First-principles data

## rock-salt VC (space group Fm-3m)
rSCAN results
cell volume: 71.35 Å³
number of formula units Z: 4

## LiSc5S8 (space group P-1)
r2SCAN results
conventional cell volume (Z = 1): 287.7 Å³

## GaInNAs (space group Pmm2, orthorhombic)
PET-OMat-S (machine-learned potential) results
cell volume: 77.86 Å³
number of formula units Z: 1
volume per atom: 19.47 Å³

## HgMn₂MgSTe₃ (space group Pm, monoclinic)
PBEsol results
remark: not the ground state
conventional cell volume: 235.9 Å³
number of formula units Z: 1